{"compound": "LiAu3La4", "space_group": "P4/mmm", "method": "GGA-PBEsol", "conventional cell volume [Å³]": 211.5, "number of atoms in the cell": 8}
{"compound": "CaRbSbBr6", "space_group": "P-31c", "method": "PET-OMat-S (machine-learned potential)", "unit cell volume (18 atoms) [Å³]": 740.8, "volume per atom [Å³]": 41.16}
{"compound": "SnCsSe3", "space_group": "P-1", "method": "r2SCAN+rVV10", "cell volume V [Å³]": 339.1, "number of formula units Z": 2}
{"compound": "Zn8YCs", "space_group": "C2/m", "method": "PET-OMat-S (machine-learned potential)", "unit-cell volume (Z = 2) [Å³]": 495.7}
{"compound": "AlIn2Sc2N5", "space_group": "R3m", "method": "MACE-MPA-0 (machine-learned potential)", "unit-cell volume (hexagonal axes, 30 atoms) [Å³]": 345.8}
{"compound": "CrHf4CN4", "space_group": "I4mm", "method": "GGA-PBEsol", "unit cell volume [Å³]": 222.5, "number of formula units Z": 2}
{"compound": "Lu2YMgO", "space_group": "P4/mmm", "method": "vdW-DF-cx", "unit cell volume (5 atoms) [Å³]": 104.1}
{"compound": "Bi2RbBr7", "space_group": "P-1", "method": "r2SCAN+rVV10", "volume of the unit cell [Å³]": 699.0, "number of atoms in the cell": 20}
{"compound": "Mo3Mn2GeN", "space_group": "Fd-3m", "method": "DFT-LDA", "cell volume [Å³]": 1315, "number of atoms in the cell": 112}
{"compound": "SnPdAg2", "space_group": "Pmmn", "method": "GGA-PBEsol", "cell volume V (8 atoms) [Å³]": 137.3}
{"compound": "face-centered cubic cobalt", "method": "GGA-PBE", "unit-cell volume [Å³]": 43.74, "number of atoms in the cell": 4}
{"compound": "Be2HgTl2Cl6", "space_group": "P-1", "method": "r2SCAN+rVV10", "cell volume (11 atoms) [Å³]": 300.3, "volume per atom [Å³]": 27.30}
{"compound": "HfIr2Zn", "space_group": "Fm-3m", "method": "GGA-PBEsol", "volume of the unit cell [Å³]": 243.1, "number of atoms in the cell": 16, "volume per atom [Å³]": 15.20}
{"compound": "V3AsP2", "space_group": "Cmcm", "method": "PET-OMat-S (machine-learned potential)", "volume of the conventional unit cell (Z = 4) [Å³]": 336.4}
{"compound": "Pb2SnLa", "space_group": "P4/mmm", "method": "DFT-LDA", "conventional cell volume (Z = 1) [Å³]": 109.7}
{"compound": "rock-salt germanium carbide", "space_group": "Fm-3m", "method": "GFN1-xTB (tight binding)", "unit-cell volume [Å³]": 84.97, "number of atoms in the cell": 8}
{"compound": "TiGeO4", "space_group": "Pmmm", "method": "MACE-MPA-0 (machine-learned potential)", "volume of the conventional unit cell (Z = 2) [Å³]": 122.8}
{"compound": "Mn3V3Si2", "space_group": "R3m", "method": "r²SCAN", "volume of the unit cell (hexagonal axes) [Å³]": 283.0, "number of atoms in the cell": 24, "volume per atom [Å³]": 11.79}
{"compound": "GaAl3As2Sb2", "space_group": "Pm", "method": "GGA-PBEsol", "unit cell volume (8 atoms) [Å³]": 206.4, "volume per atom [Å³]": 25.80}
{"compound": "α-ytterbium dihydride", "method": "MACE-MPA-0+D3(BJ) (machine-learned potential)", "unit cell volume (Z = 4) [Å³]": 129.1}
{"compound": "CoLaSiH", "space_group": "P4/nmm", "method": "r²SCAN", "conventional cell volume (8 atoms) [Å³]": 126.5}
{"compound": "IrRuCaSi2", "space_group": "I-4m2", "method": "MS1", "cell volume [Å³]": 167.2, "number of formula units Z": 2, "volume per atom [Å³]": 16.72}
{"compound": "VYBa2O6", "space_group": "Fm-3m", "method": "r²SCAN", "unit-cell volume (40 atoms) [Å³]": 562.4, "volume per atom [Å³]": 14.06}
{"compound": "wurtzite MgSe", "space_group": "P63mc", "method": "PET-MAD-S 1.6 (machine-learned potential)", "unit cell volume (4 atoms) [Å³]": 105.6}
{"compound": "lead(IV) sulfide (PbS2)", "space_group": "P-3m1", "method": "HSE06+D3", "unit cell volume (Z = 1) [Å³]": 68.49}
{"compound": "In2Eu3P4", "space_group": "Pnnm", "method": "PBE+D3", "conventional cell volume [Å³]": 430.7, "number of formula units Z": 2}
{"compound": "AuNiSb2", "space_group": "Pnnm", "method": "r²SCAN", "cell volume (8 atoms) [Å³]": 165.0, "volume per atom [Å³]": 20.62}
{"compound": "Ge2O3", "space_group": "Cmcm", "method": "DFT-LDA", "volume of the conventional unit cell [Å³]": 220.8, "number of atoms in the cell": 20, "volume per atom [Å³]": 11.04}
{"compound": "MnP-type nickel germanide", "method": "GGA-PBEsol", "unit cell volume [Å³]": 104.7, "number of atoms in the cell": 8}
{"compound": "In4BP4As", "space_group": "Imm2", "method": "MACE-MPA-0 (machine-learned potential)", "conventional cell volume (20 atoms) [Å³]": 476.0}
{"compound": "Bi2Sn4Cu5Au", "space_group": "Cm", "method": "r²SCAN", "unit cell volume (24 atoms) [Å³]": 488.1, "volume per atom [Å³]": 20.34}
{"compound": "GeHf2SiSb2", "space_group": "P-4m2", "method": "r2SCAN+D3(BJ)", "unit cell volume [Å³]": 119.7, "number of formula units Z": 1}